Within PBEsol, Re3FeTiSc (space group R3m) is found to have a unit cell volume (hexagonal axes, 18 atoms) of 280.4 Å³.

Ti3N2 (space group R-3c) was studied in r2SCAN, where its cell volume (hexagonal axes) equals 333.6 Å³ and its number of formula units Z equals 6.

Within r2SCAN, Na3SeF (space group P4/mbm) is found to have a conventional cell volume (Z = 2) of 178.0 Å³.

CuInPb2 (space group Cmcm) was studied in r2SCAN, where its unit cell volume (32 atoms) equals 802.2 Å³.

Na2O (space group I41/amd) was studied in r2SCAN, where its cell volume V (12 atoms) equals 182.2 Å³.

Within PET-MAD-S 1.6 (machine-learned potential), Sc6As4TeS (space group C2/m) is found to have a volume of the unit cell of 499.9 Å³ and a number of formula units Z of 2.

Cd3PCl3 (space group Pm) was studied in r2SCAN, where its unit cell volume equals 211.0 Å³, its number of atoms in the cell equals 7 and its volume per atom equals 30.14 Å³.

ScGdSi (space group I4/mmm) was studied in MACE-MPA-0 (machine-learned potential), where its unit cell volume (12 atoms) equals 276.9 Å³.